Simulation summary

When Ti2InN MAX phase is calculated with PBEsol with the coupling to phonons, the Sommerfeld coefficient γ is 7.19 mJ/(mol K²).